[PBEsol] Al3Pd2Y (space group P6/mmm, no. 191): cell volume = 103.1 Å³, number of atoms in the cell = 6
[r²SCAN+rVV10] Zn7WSm16Sb32 (space group I-42m, no. 121): cell volume = 3008 Å³, number of atoms in the cell = 112, volume per atom = 26.86 Å³
[HSE06] NiMg2N2 (space group C2/m, no. 12): conventional cell volume = 243.7 Å³, number of formula units Z = 4
[PBE] AlYGe (space group Cmcm, no. 63): conventional cell volume = 246.0 Å³, number of formula units Z = 4, volume per atom = 20.50 Å³
[PBEsol] AlHf2 (space group I4/mcm, no. 140): unit cell volume = 237.4 Å³, number of formula units Z = 4
[LDA] AgZr2 (space group I4/mmm, no. 139): cell volume (Z = 2) = 119.8 Å³
[r²SCAN] Th6SiP7 (space group R3, no. 146): conventional cell volume (hexagonal axes) = 984.1 Å³, number of atoms in the cell = 42, volume per atom = 23.43 Å³
[r²SCAN] Li3BO3 (space group R3c, no. 161): volume of the conventional unit cell (hexagonal axes) = 342.7 Å³, number of formula units Z = 6